Calculated properties

Crystal & Symmetry & Case & Theory & Remark & Result \\
\hline
YZrMn4Ge4 & P4/mmm & - & DFT-r2SCAN & - & largest spin moment within a sphere 3.41 μB; mean spin splitting in the top 1 eV of filled states 0.126 eV; mean spin splitting in the bottom 1 eV of empty states 0.15 eV; largest spin polarisation of a current 15 %; best other order less best altermagnet 9.6 meV per magnetic atom \\
Sc5As4S & Immm & - & DFT-r2SCAN & - & resistivity rise at 300 K 0.39 % per K; resistivity at 77 K 1.7 μΩ cm; resistivity of 8nm wire along best of three axes at 300 K 36 μΩ cm; current weighted mean free path at 300 K 15 nm; Drude lifetime at 300 K 22 fs; electronic thermal conductivity by Wiedemann Franz at 300 K 41 W/(m K) \\
non-crystalline Co-Zr-Si (13 at.% Zr and 8 at.% Si, balance Co) & - & - & DFT-r2SCAN & a learned potential made the glass & density 8.14 g/cm³ \\
NbRh deposited on Si (111) & - & - & DFT-r2SCAN & - & interface energy -0.55 J/m² \\
Ni$_6$ScGe$_6$ & P6/mmm & - & DFT-r2SCAN & - & interband ε2 (0.5 eV) 72; interband ε2 (0.75 eV) 45; interband ε2 (1 eV) 30; interband ε2 (1.25 eV) 28; interband ε2 (1.5 eV) 20; interband ε2 (2 eV) 21 \\
ordered Ga$_{0.5}$Al$_{0.5}$F$_3$ & R-3 & - & DFT-HSE06 & - & computed least direct gap 8.93 eV; computed band gap with spin-orbit coupling 8.92 eV \\
In$_2$ScN$_3$(11-20) slab & P3m1 & 5.2 Å film & AM05 & - & surface electron affinity 3.54 eV \\
In$_2$CuAsS$_2$ & I-4m2 & temperature: 300 & DFT-HSE06 & - & lattice thermal conductivity along c at 300 K by the Boltzmann equation in HSE06 5.64 W/(m K) \\
Al$_3$Sr$_3$Ge$_2$SbO$_{14}$ & P321 & at 300 K & DFT-r2SCAN & - & lattice thermal conductivity (a) 2.0 W/(m K); lattice thermal conductivity (b) 2.0 W/(m K); lattice thermal conductivity (c) 2.8 W/(m K) \\
VFe2 & I4/mmm & - & DFT-r2SCAN & - & log moment slope with log volume 1.23; hydrostatic bulk modulus 157 GPa \\
Ga$_2$Pt$_2$SrBa & P-3m1 & - & DFT-r2SCAN & - & permittivity at 633 nm (ε1) -5.2; permittivity at 633 nm (ε2) 11 \\
B2NP & Pmc21 & +1.2% biaxial strain in the (001) plane & DFT-r2SCAN & - & lowest optical phonon at the zone centre (negative if imaginary) 259.9 cm⁻¹; mean lattice thermal conductivity at 300 K 80.91 W/(m K); mean lattice thermal conductivity at 300 K with a single isotope of each element 86.44 W/(m K) \\
Ag$_3$Pt$_2$La$_2$ & C2/m & - & DFT-r2SCAN & - & nearest neighbours (Pt–Pt) 2.76 Å; nearest neighbours (Ag–Ag) 2.81 Å; nearest neighbours (Pt–Ag) 2.83 Å; nearest neighbours (La–Pt) 2.89 Å \\
BiRuV & P4/nmm & - & r2SCAN+rVV10 & - & states at the Fermi level 0.58 per eV per atom \\
TiHf$_2$N$_3$ & P6$_3$mc & - & DFT-r2SCAN & - & bulk modulus 276 GPa \\
Pb$_2$OF$_2$ & P4$_2$/nmc & positive charge carriers (holes) & HSE06 + SOC & - & highest power factor over relaxation time (300 K) 15 ×10¹⁰ W/(m K² s); highest power factor over relaxation time (600 K) 22 ×10¹⁰ W/(m K² s); highest power factor over relaxation time (900 K) 23 ×10¹⁰ W/(m K² s) \\
ZnAgCu$_2$ & Cmcm & - & DFT-r2SCAN & - & plasma frequency 8.01 eV; rms Fermi velocity 11.3 ×10⁵ m/s; resistivity times mean free path 9.06 ×10⁻¹⁶ Ω m²; lowest plasma frequency 7.20 eV; highest plasma frequency 9.14 eV; resistivity times mean free path along best axis 7.13 ×10⁻¹⁶ Ω m² \\
MnRbI$_2$Cl & P4/mmm & - & r2SCAN+U+rVV10 & - & nearest neighbours (Mn–Cl) 2.47 Å; nearest neighbours (Mn–I) 2.93 Å; nearest neighbours (Rb–I) 3.83 Å \\
Au2GaSb & P-6m2 & - & DFT-r2SCAN & - & volume 21.4 Å³/atom \\
ZnNi$_{12}$Cr$_3$ & P4/mmm & - & DFT-r2SCAN & - & magnetisation 0.33 T; spin polarisation at Fermi level 87 % \\
6R-TaSe2 & R3m & Sn substituting for Ta (site 2 of 2), 1 in 8 & rVV10 & - & substitution energy 2.90 eV \\
Sc$_8$O$_5$N & C222 & - & a learned potential, on a structure that the potential relaxed and DFT didn't & - & volume by a learned potential, on a structure that it relaxed and DFT didn't 12.66 Å³ per atom; formation energy by a learned potential, on a structure that it relaxed and DFT didn't -2.568 eV per atom; energy above rivals by a learned potential, on a structure that it relaxed and DFT didn't 111 meV per atom \\
AlCu$_3$Sc$_2$ & P6$_3$/mmc & - & DFT-r2SCAN & - & quadrupole coupling size (Cu) 6.97 MHz; highest NQR line (Cu) 3.90 MHz; field gradient Vzz (Al) 0.27 ×10²¹ V/m²; field gradient's asymmetry (Al) 0.00; quadrupole coupling size (Al) 0.964 MHz; highest NQR line (Al) 0.289 MHz \\
Al$_6$Ga$_3$Ba$_2$ & P-62m & - & DFT-r2SCAN & - & electrons per atom (filled shells, Al 3p) 2.1; band centre from the Fermi level (filled shells, Al 3p) -3.67 eV \\
MnRaTeO$_6$ & P312 & neutral Ra self-interstitial, 27-atom cell & DFT-r2SCAN & - & net spin moment of the cell 7.06 μB; largest spin moment on one atom 2.320 μB \\
Ba2Zn5Sn & Cmcm & - & DFT-r2SCAN & - & states at the Fermi level 0.59 per eV per atom \\
Cu$_3$Se$_2$O$_6$Cl$_2$ & C2/m & - & r2SCAN+rVV10 & - & electron mass (along b) 0.63 m_e; electron mass (along [101]) 6.6 m_e; electron mass (at 12° from [10−1]) 13 m_e \\
Y2Sc3In2N7 & R3m & -4.5% biaxial strain in the (0001) plane, other dimensions held & DFT-r2SCAN & - & lowest optical phonon at the zone centre (negative if imaginary) 73.98 cm⁻¹ \\
Ga$_2$InLa$_8$ & C2/m & - & DFT-r2SCAN & - & reflectance (450 nm) 66 %; reflectance (550 nm) 66 %; reflectance (633 nm) 64 %; reflectance (650 nm) 63 % \\
Nb$_4$TaB$_6$ & Cmmm & - & DFT-r2SCAN & - & interband ε2 (0.5 eV) 74; interband ε2 (0.75 eV) 44; interband ε2 (1 eV) 32; interband ε2 (1.25 eV) 27; interband ε2 (1.5 eV) 24; interband ε2 (2 eV) 19 \\
NbRhSr$_4$O$_8$ & Cmmm & - & r2SCAN shifted to the HSE06 gap & - & refractive index at long wavelengths 2.10; electronic permittivity 4.42; refractive index at 589 nm 2.17; birefringence at long wavelengths 0.051; birefringence at 589 nm 0.070; Abbe number 23 \\
MoWS$_3$Se & P3m1 & +3.6% uniaxial strain along [0001], other dimensions held & rev-vdW-DF2 & - & lowest optical phonon at the zone centre (negative if imaginary) 20.81 cm⁻¹ \\